First-principles data

Task: estimate the PBEsol result for B₆As₅Sb (space group Cm, No. 8) (fixed B₆P₅Sb cell).
Answer: hole effective mass (harmonic mean over directions) 0.242 m_e

Task: estimate the r2SCAN result for ordered Ba₀.₅Sr₀.₅Y₂O₄ (space group F4̄3m, No. 216).
Answer: hole effective mass (harmonic mean over directions) 1.605 m_e, frequency of the highest optical mode at Γ in the computed cell 569.1 cm-1 and BaY₂O₄–SrY₂O₄ mixing energy (Fd3̄m endmembers as reference) 2.938 meV atom⁻¹

Task: estimate the rSCAN result for CdBi2S4 (space group R-3m).
Answer: hole effective mass (harmonic mean over directions) 1.609 m_e

Q: What does GFN1-xTB (tight binding) give for Cu₂MgCl₄ (space group Aem2, No. 39) (under 1.5 GPa) (remark: doubtful)?
A: The hole effective mass (harmonic mean over directions) is 5.254 m_e.

Q: What does PBEsol give for InGaAl₅Sb₇ (space group R3m, No. 160) (remark: doubtful: the gap is so narrow that the bands may be inverted)?
A: The hole effective mass (harmonic mean over directions) is 0.160 m_e.

Q: What does rev-vdW-DF2 give for Te (tellurium) (space group P4₁, No. 76) (remark: doubtful: the gap is so narrow that the bands may be inverted)?
A: The hole effective mass (harmonic mean over directions) is 0.331 m_e.
As measured, Te (P3121) has a hole mass of 0.19 m_e (density-of-states).

Task: estimate the WC+SOC result for AgAlTe2 (space group P-4m2).
Answer: hole effective mass (harmonic mean over directions) 0.110 m_e

Q: What does PBEsol give for Ba₃Ga₄O₉ (space group R3̄m, No. 166) (remark: doubtful)?
A: The hole effective mass (harmonic mean over directions) is 1.482 m_e.

Q: What does PBEsol give for ordered Sc₀.₈In₀.₂N (space group Immm, No. 71)?
A: The hole effective mass (harmonic mean over directions) is 0.465 m_e, the Voigt–Reuss–Hill shear modulus is 142.3 GPa, the aggregate Young's modulus Y (VRH) is 346.8 GPa, the Hill-averaged Poisson ratio is 0.219, the longitudinal wave velocity of the polycrystalline aggregate is 8.638 km/s and the S-wave velocity of the polycrystalline material is 5.183 km/s.

Q: What does HSE06 give for Sn₂GeCl₈ (space group P2₁/c, No. 14)?
A: The hole effective mass (harmonic mean over directions) is 1.000 m_e.

Q: What does PBEsol give for CuAgCdSiSe2Te2 (space group P1) (remark: doubtful: the gap is so narrow that the bands may be inverted)?
A: The hole effective mass (harmonic mean over directions) is 0.144 m_e.

Q: What does HSE06+D3(BJ) give for Ga₂Te₅ (digallium pentatelluride) (space group C2/m, No. 12)?
A: The hole effective mass (harmonic mean over directions) is 0.228 m_e, the Voigt–Reuss–Hill shear modulus is 20.06 GPa, the aggregate Young's modulus Y (VRH) is 48.80 GPa and the Hill-averaged Poisson ratio is 0.216.

Task: estimate the LDA result for Bi₄As₂S₃ (space group P3̄m1, No. 164) (remark: doubtful: the gap is so narrow that the bands may be inverted).
Answer: hole effective mass (harmonic mean over directions) 0.122 m_e

Q: What does PBEsol give for RuN3O3Br (space group P63mc) (on the lattice of FeN3O3Br) (remark: doubtful)?
A: The hole effective mass (harmonic mean over directions) is 2.421 m_e.

Q: What does LDA give for Mg₂TaN₃ (space group C2/c, No. 15) (+0.75% uniaxial strain parallel to [010])?
A: The hole effective mass (harmonic mean over directions) is 0.598 m_e.

Task: estimate the r2SCAN result for CuCdAlSe₃ (space group Cm, No. 8) (fixed CuCdAlS₃ cell) (remark: doubtful).
Answer: hole effective mass (harmonic mean over directions) 0.380 m_e

Q: What does r²SCAN+rVV10 give for SnPbCl2I2 (space group P-1)?
A: The hole effective mass (harmonic mean over directions) is 1.680 m_e, the frequency of the highest optical mode at Γ in the computed cell is 217.2 cm-1 and the PbClI–SnClI mixing energy (C2/m endmembers as reference) is 0.373 meV atom⁻¹.

Q: What does MGGAC give for cubic boron monoarsenide (space group F4̄3m, No. 216)?
A: The hole effective mass (harmonic mean over directions) is 0.241 m_e and the median optical excitation energy is 6.517 eV.

Task: estimate the PBEsol result for ZnBe4Se2Te3 (space group I-4m2).
Answer: hole effective mass (harmonic mean over directions) 0.310 m_e, Voigt–Reuss–Hill shear modulus 39.07 GPa, aggregate Young's modulus Y (VRH) 97.46 GPa, stiffness matrix element C11 123.5 GPa and stiffness matrix element C12 23.53 GPa

Q: What does TM give for Rb₂FeBr₅ (space group I4mm, No. 107) (remark: not the ground state; doubtful)?
A: The hole effective mass (harmonic mean over directions) is 2.756 m_e.

Q: What does BEEF-vdW give for NaAl₂TaO₆ (space group R3̄, No. 148) (remark: doubtful)?
A: The hole effective mass (harmonic mean over directions) is 2.603 m_e.

Task: estimate the TASK result for Ba2SbH (space group P4/nmm).
Answer: hole effective mass (harmonic mean over directions) 0.435 m_e

Task: estimate the BEEF-vdW result for ordered Hf₀.₅Zr₀.₅PtS₄ (space group C2/m, No. 12) (remark: doubtful: it relaxed to a cell whose proportions differ from the given one's by over 8%).
Answer: hole effective mass (harmonic mean over directions) 1.486 m_e and HfPtS₄–ZrPtS₄ mixing energy (P3̄m1 endmembers as reference) 0.244 meV atom⁻¹

Q: What does rVV10 give for Zr₂Sn₃Se₁₀ (space group C2/m, No. 12) (remark: doubtful: the gap is so narrow that the bands may be inverted)?
A: The hole effective mass (harmonic mean over directions) is 0.235 m_e.